Computed values

| formula | space group | method | calculated least direct gap [eV] | calculated band gap with spin-orbit coupling [eV] |
|---|---|---|---|---|
| PuNiLaO6 | P-31c, No. 163 | r2SCAN+U | 1.63 | 1.19 |